YScO$_3$ (R$\bar{3}$), neutral fluorine interstitial defect (F$_{i}$), 40-atom cell by r²SCAN => largest displacement of a host atom 0.812 Å